We ran DFT (PBEsol) on B<sub>2</sub>La<sub>4</sub>N<sub>5</sub> (C2/m) and found that its conventional cell volume is 319.8 Å³ and its number of formula units Z is 2.
We ran r2SCAN meta-GGA on O<sub>3</sub>PbSn (Pnma) and found that its unit-cell volume is 270.1 Å³ and its number of formula units Z is 4.